Computed values

## LiAgZnF₄ (space group Imma)
r2SCAN results
closest Li–F contact distance: 1.98 Å
closest Zn–F contact distance: 2.01 Å
closest Ag–F contact distance: 2.23 Å

## C12H9Cl4N2O2 (space group P-1)
r2SCAN+rVV10 results
closest H–N contact distance: 1.02 Å
closest C–H contact distance: 1.08 Å
closest C–O contact distance: 1.24 Å
closest C–N contact distance: 1.34 Å
shortest C–C bond length: 1.37 Å
closest C–Cl contact distance: 1.71 Å

## CoCu (space group R3̄m)
r2SCAN results
shortest Co–Co bond length: 2.45 Å
shortest Cu–Cu bond length: 2.50 Å

## Ca4Pd5P5 (space group Cmcm)
r2SCAN results
shortest P–P bond length: 2.22 Å
closest Pd–P contact distance: 2.33 Å
closest Ca–Pd contact distance: 3.06 Å
closest Ca–P contact distance: 3.07 Å

## PdSnAs (space group P2₁/c)
r2SCAN results
closest Pd–As contact distance: 2.52 Å
closest Pd–Sn contact distance: 2.68 Å

## In₄GaBi (space group Immm)
r2SCAN results
shortest Ga–Ga bond length: 2.53 Å
closest In–Ga contact distance: 2.88 Å
closest In–Bi contact distance: 3.21 Å

## Hf6NbAl5 (space group Cmmm)
r2SCAN results
closest Hf–Al contact distance: 2.91 Å
closest Hf–Nb contact distance: 2.92 Å

## YZrSi2 (space group Amm2)
r2SCAN results
shortest Si–Si bond length: 2.48 Å
closest Zr–Si contact distance: 2.82 Å
closest Y–Si contact distance: 2.83 Å

## La₂ScTe₂S₂ (space group I4/mmm)
r2SCAN+rVV10 results
closest Sc–S contact distance: 2.41 Å
closest Sc–Te contact distance: 2.94 Å
closest La–S contact distance: 3.13 Å

## La₃Ru₂Ga₄ (space group C2/m)
r2SCAN results
closest Ru–Ga contact distance: 2.47 Å
closest La–Ru contact distance: 2.94 Å
closest La–Ga contact distance: 3.22 Å

## C₁₅H₁₄BrNO (space group P1̄)
r2SCAN+rVV10 results
closest C–H contact distance: 1.08 Å
closest C–O contact distance: 1.35 Å
shortest C–C bond length: 1.39 Å
closest C–N contact distance: 1.41 Å
closest C–Br contact distance: 1.91 Å

## Y₂Pt₃Al₄Ge (space group P4̄m2)
r2SCAN results
closest Pt–Al contact distance: 2.40 Å
closest Al–Ge contact distance: 2.55 Å
closest Y–Al contact distance: 3.20 Å

## CsU2(PO4)3 (space group P21/c)
r2SCAN+U results
closest P–O contact distance: 1.53 Å
closest U–O contact distance: 2.20 Å
closest Cs–O contact distance: 3.09 Å

## Pd₆In₂B (space group P4/mmm)
r2SCAN results
closest Pd–B contact distance: 2.02 Å
closest Pd–In contact distance: 2.80 Å

## Ca₆PtTe₂ (space group P6̄2m)
r2SCAN+rVV10 results
closest Ca–Pt contact distance: 2.98 Å
closest Ca–Te contact distance: 3.24 Å

## Eu₃TiO₆ (space group Cmc2₁)
r2SCAN results
closest Ti–O contact distance: 1.81 Å
closest Eu–O contact distance: 2.24 Å

## CaAg2Zn (space group Cmcm)
r2SCAN results
closest Ag–Zn contact distance: 2.55 Å
closest Ca–Ag contact distance: 3.22 Å

## La₃Pd₆Cu₂ (space group Im3̄m)
r2SCAN results
closest Pd–Cu contact distance: 2.64 Å
closest La–Pd contact distance: 2.98 Å

## C₁₃H₁₄BrCuN₃O₆ (space group P1̄)
r2SCAN+rVV10 results
closest Cu–O contact distance: 1.90 Å
closest C–Br contact distance: 1.90 Å

## SrRh₂Al₈ (space group Pbam)
r2SCAN results
closest Rh–Al contact distance: 2.38 Å
closest Sr–Al contact distance: 3.21 Å

## Cs₂KBi₂Br₉ (space group P3̄m1)
r2SCAN+rVV10 results
closest Bi–Br contact distance: 2.73 Å
closest Cs–Br contact distance: 3.93 Å
closest K–Br contact distance: 3.93 Å

## Ni₃Si (trinickel silicide) (space group Pm3̄m)
r2SCAN results
shortest Ni–Ni bond length: 2.45 Å
closest Ni–Si contact distance: 2.45 Å

## MnOF₂ (space group P2₁/c)
r2SCAN+U results
shortest O–O bond length: 1.25 Å
closest Mn–F contact distance: 1.99 Å

## Pd4AgGa (space group Cmmm)
r2SCAN results
closest Pd–Ga contact distance: 2.67 Å
closest Pd–Ag contact distance: 2.68 Å

## SrPbCl₄ (space group I4₁/amd)
r2SCAN+rVV10 results
closest Pb–Cl contact distance: 3.01 Å
closest Sr–Cl contact distance: 3.01 Å

## YRh₄Bi (space group F4̄3m)
r2SCAN results
shortest Rh–Rh bond length: 2.64 Å
closest Rh–Bi contact distance: 3.11 Å
closest Y–Rh contact distance: 3.11 Å

## K₂SbF₅ (potassium pentafluoroantimonate(III)) (space group Cmcm)
r2SCAN results
closest Sb–F contact distance: 1.96 Å
closest K–F contact distance: 2.59 Å

## CuPtCrO₆ (space group C2/c)
r2SCAN+U results
closest Cr–O contact distance: 1.88 Å
closest Pt–O contact distance: 1.95 Å
closest Cu–O contact distance: 1.99 Å

## Zr₅Rh (space group P4/mmm)
r2SCAN results
closest Zr–Rh contact distance: 2.84 Å
shortest Zr–Zr bond length: 3.13 Å

## Li₄CrPaO₆ (space group C2)
r2SCAN+U results
closest Li–O contact distance: 1.99 Å
closest Cr–O contact distance: 2.00 Å
closest Pa–O contact distance: 2.14 Å

## PtInF7 (space group P21/c)
r2SCAN results
closest Pt–F contact distance: 1.93 Å
closest In–F contact distance: 2.08 Å

## K₂ScU₃O₁₁ (space group C2/c)
r2SCAN+U results
closest U–O contact distance: 1.95 Å
closest Sc–O contact distance: 2.09 Å
closest K–O contact distance: 2.78 Å